Computed values

Formula & Space group & Method & Harmonic vibrational heat capacity at T = 298 K using a machine-learning force field (MLFF) [J/(mol K)] \\
\hline
monoclinic Sc$_2$GeS$_5$ & C2/m, #12 & a learned potential, harmonic, at constant volume, on a structure that the potential relaxed and DFT didn't & 176.0 \\